Calculated properties

monoclinic ordered BeHg0.5Zn0.5Se2 in Cm by HISS => calculated Eg 2.5 eV